Calculated properties

WC run on BaSrC2O6 (Pm) finished: cell volume V = 144.1 Å³, number of formula units Z = 1
r²SCAN run on lanthanum cerium copper sulfide La2CeCuS5 (Cmc21) finished: cell volume V = 823.3 Å³, number of atoms in the cell = 36, volume per atom = 22.87 Å³
MACE-MPA-0+D3(BJ) (machine-learned potential) run on CsMg4SbP2 (P4/mmm) finished: cell volume V (8 atoms) = 213.4 Å³
r2SCAN+rVV10 run on BaAg2GeS4 (P3121) finished: cell volume V = 577.4 Å³, number of formula units Z = 3, volume per atom = 24.06 Å³
GGA-PBEsol run on scandium gallium nitride ScGaN2 (C2/m) finished: cell volume V = 250.0 Å³, number of formula units Z = 6
r2SCAN+D3 run on eitelite Na2Mg(CO3)2 finished: cell volume V (hexagonal axes, 33 atoms) = 336.6 Å³
r²SCAN run on V3Co2SiN (Fd-3m) finished: cell volume V (Z = 16) = 1198 Å³
GGA-PBE run on TaW intermetallic (Cmmm) finished: cell volume V (4 atoms) = 68.18 Å³